Calculated properties

Within HSE06, Hf_In-v_Ga in InGaZnO4 (indium gallium zinc oxide) (P2/m, No. 10) (ordered alloy phase) (remark: Hf_In–v_Ga(+3) can rearrange into a lower defect; the host may rearrange around Hf_In–v_Ga(+3); Hf_In–v_Ga can rearrange into a lower defect; shallow levels aren't counted) is found to have a highest charge state in which the defect is stable of 3 e. Al_Sn-Ta_Sn in rutile SnO2 was studied in HSE06 (remark: shallow levels aren't counted), where its highest charge state in which the defect is stable equals 1 e and its minimum stable defect charge q equals 0 e. P_Ge-Si_Ge in α-quartz GeO2 (P3_121, No. 152) was studied in HSE06 (remark: shallow levels aren't counted), where its highest charge state in which the defect is stable equals 1 e. Within HSE06, N on Se's site in 2H-WSe2 (P63/mmc) (remark: shallow levels aren't counted) is found to have a highest charge state in which the defect is stable of 0 e and a minimum stable defect charge q of -1 e. Al_Zr-Y_Zr in monoclinic ZrO2 (P2_1/c, No. 14) was studied in HSE06 (remark: the host may rearrange around Al_Zr–Y_Zr(0); shallow levels aren't counted), where its highest charge state in which the defect is stable equals 0 e. Within HSE06, C on Si's site next to a vacancy of Si in 3C-SiC (F-43m) (remark: C_Si–v_Si(+1) can rearrange into a lower defect; C_Si–v_Si can rearrange into a lower defect; shallow levels aren't counted) is found to have a highest charge state in which the defect is stable of 1 e. Ga_Cd-In_Cd in zinc-blende CdTe (F-43m, No. 216) was studied in HSE06 (remark: shallow levels aren't counted), where its highest charge state in which the defect is stable equals 2 e and its minimum stable defect charge q equals 0 e. F_O-F_O in Si2N2O (Cmc2_1, No. 36) was studied in HSE06 (remark: shallow levels aren't counted), where its highest charge state in which the defect is stable equals 2 e and its minimum stable defect charge q equals -2 e. Ag on Si's site in diamond cubic Si (Fd-3m) was studied in HSE06 (remark: shallow levels aren't counted), where its highest charge state in which the defect is stable equals 1 e and its minimum stable defect charge q equals -2 e.